According to r2SCAN+rVV10, C16H13N3O2 (P-1) has a volume of the conventional unit cell (Z = 2) of 639.9 Å³.

According to HSE06+D3(BJ), AsSeI (P2_1/m) has a cell volume of 169.6 Å³, a number of atoms in the cell of 6 and a volume per atom of 28.26 Å³.